Computed values

Within PBE, Ga2AlN3 in R3, #146 is found to have a cell volume V (hexagonal axes, Z = 6) of 409.8 Å³.

LiZn2GaO4 in I-42m was studied in r2SCAN, where its conventional cell volume (16 atoms) equals 181.3 Å³.

FeTi2Si2 in Immm, #71 was studied in PET-OMat-S (machine-learned potential), where its unit cell volume equals 139.6 Å³, its number of atoms in the cell equals 10 and its volume per atom equals 13.96 Å³.

Within r2SCAN, Cu2HfSn in P63/mmc, #194 is found to have a conventional cell volume (8 atoms) of 132.6 Å³.